First-principles data

| formula | symmetry | method | result |
|---|---|---|---|
| BaAgSi2P3 | P21/m, monoclinic | MACE-MPA-0 (machine-learned potential) | unit cell volume 329.0 Å³; number of formula units Z 2 |
| LaAsSe | Pnma, orthorhombic | r2SCAN | unit cell volume (12 atoms) 310.1 Å³ |
| Si7Ge | P-43m, cubic | PET-OMAD-S (machine-learned potential) | unit cell volume 162.5 Å³; number of formula units Z 1 |
| SrScTe3 | C2/m, monoclinic | PET-OMat-S (machine-learned potential) | unit cell volume (20 atoms) 751.3 Å³; volume per atom 37.56 Å³ |
| SrAuGa | P213, cubic | r2SCAN | unit cell volume (12 atoms) 313.7 Å³; volume per atom 26.14 Å³ |
| LaAuSn | F-43m, cubic | PBEsol | unit cell volume 326.4 Å³; number of formula units Z 4; volume per atom 27.20 Å³ |
| Ge5SSe2Te2 | R3m, rhombohedral | PBEsol | unit cell volume (hexagonal axes) 678.3 Å³; number of formula units Z 3 |
| Be(BF4)F | P212121 | r2SCAN | unit cell volume 379.1 Å³; number of atoms in the cell 28; volume per atom 13.54 Å³ |